Calculations on the (100) facet of tetragonal GaP in P4₂/mnm, tetragonal (slab thickness = 13.3 Å) with GGA-PBEsol yield a surface energy of 0.6 J/m2. Experiment gives GaP (F-43m) a surface energy of 2.6 J/m² (single crystal, (100) face, indentation bend fracture). With r²SCAN, we obtain for the (001) surface of HBO2 in P21 a surface energy of 0.2 J/m2. With optPBE-vdW, we obtain for the (100) surface of TiNi2Cu in Pmmn (8.3 Å film) (remark: doubtful: it includes the strain energy of another functional's geometry) a surface energy of 1.9 J/m2. With r²SCAN, we obtain for the (0001) surface of ZrMn2Be3 in P6/mmm a surface energy of 2.0 J/m2.